Computed values

Crystal; Space group; Theory; R at 589 nm [%]; Index of refraction at 589 nm; Extinction coefficient at 589 nm; Index of refraction at 193 nm; Extinction coefficient at 193 nm
monoclinic Zn3Pt2Pd2Sc2; Cm; r2SCAN; 57.39; 2.397; 3.311; 1.518; 2.091